{"formula": "Y2(CN2)3", "sg": "R-3c", "case": "(01-12) surface", "xc": "HSE06, as a correction to r2SCAN", "depth of the HSE06 conduction band minimum below the vacuum level [eV]": 1.87, "ionization energy of the lowest-energy surface (HSE06) [eV]": 7.12}